Computed values

crystal & symmetry & functional & result \\
\hline
SrMg$_{5}$P$_{4}$ & P$\bar{3}$m1 & PET-OMat-S (machine-learned potential) & unit cell volume (10 atoms) 215.1 Å³ \\
Tl$_{2}$Hg$_{2}$PaI$_{6}$ & C2/m & r2SCAN+rVV10 & cell volume V 943.4 Å³; number of formula units Z 2 \\
Tl$_{2}$TiF$_{6}$ & Fm$\bar{3}$m & r2SCAN+rVV10 & conventional cell volume 603.4 Å³; number of atoms in the cell 36; volume per atom 16.76 Å³ \\
Hg$_{3}$STe$_{2}$ & Imm2 & optPBE-vdW & volume of the conventional unit cell 406.1 Å³; number of formula units Z 2 \\
Ca$_{2}$RuZn$_{3}$ & R$\bar{3}$m & rVV10 & cell volume (hexagonal axes, Z = 3) 346.8 Å³ \\
LiScO$_{2}$ & P4$_{1}$2$_{1}$2 & optB88-vdW & unit cell volume (16 atoms) 210.8 Å³ \\
Ga$_{2}$Al$_{2}$As$_{3}$Sb & R3m & GFN1-xTB (tight binding) & unit cell volume (hexagonal axes) 573.7 Å³; number of formula units Z 3 \\
InGa3As4 & P3m1 & GFN1-xTB (tight binding) & cell volume V (8 atoms) 194.6 Å³ \\